{"formula": "beta-LiAl", "sg": "Fd-3m", "xc": "LDA", "electronic DOS in a window of about ±0.4 eV centered on the Fermi energy [states/eV per atom]": 0.182}
{"formula": "CsCl-type RuAl", "xc": "PBEsol", "electronic DOS in a window of about ±0.4 eV centered on the Fermi energy [states/eV per atom]": 0.729, "Drude ħω_p (rms average over x, y and z) [eV]": 7.858, "orientation-averaged ρλ product [10⁻¹⁶ Ω m²]": 5.536}
{"formula": "Y2Fe2CuNi6Pt", "sg": "P-6m2", "case": "2 + 2 superlattice", "xc": "PBEsol", "electronic DOS in a window of about ±0.4 eV centered on the Fermi energy [states/eV per atom]": 0.967, "spin polarization near the Fermi level [%]": -42.41, "maximum local spin moment [Bohr magnetons]": 2.620}
{"formula": "gamma-TiAl", "sg": "P4/mmm", "case": "1 + 1 superlattice", "xc": "r2SCAN", "electronic DOS in a window of about ±0.4 eV centered on the Fermi energy [states/eV per atom]": 0.791, "Drude ħω_p (rms average over x, y and z) [eV]": 5.000, "Drude ħω_p (ab-plane component) [eV]": 5.189, "ω_p ∥ c [eV]": 4.599, "orientation-averaged ρλ product [10⁻¹⁶ Ω m²]": 9.095, "ρλ perpendicular to the c-axis [10⁻¹⁶ Ω m²]": 8.481}
{"formula": "β-MoB2", "case": "C atom occupying a B lattice site (CB) (site 1 of 2), 1 in 16", "xc": "PBE", "electronic DOS in a window of about ±0.4 eV centered on the Fermi energy [states/eV per atom]": 0.288}
{"formula": "Ti3Al5", "sg": "Pmmm", "case": "neutral Ti-on-Al antisite (site 2 of 4), 32-atom cell", "xc": "PBEsol", "electronic DOS in a window of about ±0.4 eV centered on the Fermi energy [states/eV per atom]": 0.712}
{"formula": "InBP2", "sg": "R3m", "case": "neutral B-on-P antisite (3-fold site), 28-atom cell", "xc": "LDA", "electronic DOS in a window of about ±0.4 eV centered on the Fermi energy [states/eV per atom]": 0.151}
{"formula": "ordered Ta0.25Nb0.75Co2", "sg": "P-4m2", "case": "Hf atom occupying a Nb lattice site (HfNb) (next to 12 Co and 4 Nb), 1 in 6", "xc": "MS2", "electronic DOS in a window of about ±0.4 eV centered on the Fermi energy [states/eV per atom]": 1.239}
{"formula": "L12 PtAu3", "sg": "Pm-3m", "xc": "PBEsol", "electronic DOS in a window of about ±0.4 eV centered on the Fermi energy [states/eV per atom]": 0.446, "G_VRH [GPa]": 25.64, "Young's modulus (Voigt–Reuss–Hill average) [GPa]": 73.77, "ω_max(Γ) of the simulation cell [1/cm]": 163.4, "mixing enthalpy (reference states: Pt and Au, both in space group Fm-3m) [meV atom⁻¹]": 36.86, "VRH Poisson's ratio": 0.439}
{"formula": "lacunar spinel Mo4GaS8", "sg": "F-43m", "case": "Mn atom occupying a Mo lattice site (MnMo), 1 in 8", "xc": "PBE", "remark": "doubtful", "electronic DOS in a window of about ±0.4 eV centered on the Fermi energy [states/eV per atom]": 0.221, "spin polarization near the Fermi level [%]": -18.15}
{"formula": "HfRu3AlN3", "sg": "P-6m2", "case": "on the lattice of HfTi3AlN3", "xc": "PBEsol", "electronic DOS in a window of about ±0.4 eV centered on the Fermi energy [states/eV per atom]": 0.461}
{"formula": "Pt3Pd2Ni3Si4", "sg": "Pm", "xc": "PBE", "electronic DOS in a window of about ±0.4 eV centered on the Fermi energy [states/eV per atom]": 0.212}
{"formula": "NbMo3", "sg": "Fm-3m", "xc": "RPBE", "electronic DOS in a window of about ±0.4 eV centered on the Fermi energy [states/eV per atom]": 0.522}
{"formula": "ordered MoAs1.5P0.5", "sg": "Cm", "xc": "revPBE", "electronic DOS in a window of about ±0.4 eV centered on the Fermi energy [states/eV per atom]": 0.346}
{"formula": "SnSi2Ge3", "sg": "P3m1", "xc": "PBE", "electronic DOS in a window of about ±0.4 eV centered on the Fermi energy [states/eV per atom]": 0.092}
{"formula": "ordered Ta0.5Nb0.5C", "sg": "P-6", "xc": "LAK", "electronic DOS in a window of about ±0.4 eV centered on the Fermi energy [states/eV per atom]": 0.458}
{"formula": "RuCoNi2Si8", "sg": "Cm", "case": "+2% uniaxial strain along [100]", "xc": "PBE", "electronic DOS in a window of about ±0.4 eV centered on the Fermi energy [states/eV per atom]": 0.279}
{"formula": "ordered Co2Hf0.5Zr0.5Si2", "sg": "Cmmm", "xc": "vdW-DF-cx", "electronic DOS in a window of about ±0.4 eV centered on the Fermi energy [states/eV per atom]": 0.564}
{"formula": "SrAg3", "sg": "Pm-3m", "xc": "PBEsol", "electronic DOS in a window of about ±0.4 eV centered on the Fermi energy [states/eV per atom]": 0.456, "G_VRH [GPa]": 10.15, "Young's modulus (Voigt–Reuss–Hill average) [GPa]": 28.62, "ω_max(Γ) of the simulation cell [1/cm]": 151.5, "VRH Poisson's ratio": 0.410, "isotropic aggregate V_P [km s⁻¹]": 2.934}
{"formula": "Ag", "xc": "revTPSS", "electronic DOS in a window of about ±0.4 eV centered on the Fermi energy [states/eV per atom]": 0.275}
{"formula": "TiMoTe4", "sg": "P-6m2", "case": "I atom occupying a Te lattice site (ITe) (next to 3 Mo), 1 in 16", "xc": "LDA", "electronic DOS in a window of about ±0.4 eV centered on the Fermi energy [states/eV per atom]": 0.469}
{"formula": "Be", "sg": "P63/mmc", "xc": "PBE", "electronic DOS in a window of about ±0.4 eV centered on the Fermi energy [states/eV per atom]": 0.070}
{"formula": "Au2CuSn3", "sg": "P-3m1", "xc": "PBE", "electronic DOS in a window of about ±0.4 eV centered on the Fermi energy [states/eV per atom]": 0.343}
{"formula": "TiInN2", "sg": "P4/mmm", "xc": "LDA", "electronic DOS in a window of about ±0.4 eV centered on the Fermi energy [states/eV per atom]": 0.410}
{"formula": "cubic LaTiO3", "xc": "revTPSS", "electronic DOS in a window of about ±0.4 eV centered on the Fermi energy [states/eV per atom]": 0.409}
{"formula": "Li2NaPb", "sg": "Fm-3m", "xc": "r2SCAN", "remark": "doubtful", "electronic DOS in a window of about ±0.4 eV centered on the Fermi energy [states/eV per atom]": 0.395}
{"formula": "rock-salt ScS", "sg": "Fm-3m", "xc": "LDA", "electronic DOS in a window of about ±0.4 eV centered on the Fermi energy [states/eV per atom]": 0.498}
{"formula": "Au2GaSn2Sb", "sg": "P-4m2", "xc": "r2SCAN", "remark": "doubtful", "electronic DOS in a window of about ±0.4 eV centered on the Fermi energy [states/eV per atom]": 0.457}
{"formula": "Cu", "xc": "LDA", "electronic DOS in a window of about ±0.4 eV centered on the Fermi energy [states/eV per atom]": 0.318}
{"formula": "Ru2RhAl3", "sg": "P-3m1", "xc": "WC", "remark": "doubtful", "electronic DOS in a window of about ±0.4 eV centered on the Fermi energy [states/eV per atom]": 0.501}
{"formula": "Ta5Ge3", "sg": "Fmmm", "xc": "AM05", "electronic DOS in a window of about ±0.4 eV centered on the Fermi energy [states/eV per atom]": 0.386}
{"formula": "CaCd", "sg": "R-3m", "xc": "optB88-vdW", "electronic DOS in a window of about ±0.4 eV centered on the Fermi energy [states/eV per atom]": 0.681}